{"compound": "BiScS3", "space_group": "R3c, rhombohedral", "system": "sulfur vacancy (V_S) diffusion, ion charge: -2, path: the easiest that leads in all three directions", "method": "r2SCAN on a learned potential's paths", "activation energy for migration in all three dimensions [eV]": 0.58}
{"compound": "europium calcium oxyborate", "space_group": "Cm, monoclinic", "system": "calcium vacancy (V_Ca) diffusion, ion charge: 2, path: the easiest that leads in all three directions", "method": "r2SCAN on a learned potential's paths", "activation energy for migration in all three dimensions [eV]": 1.59}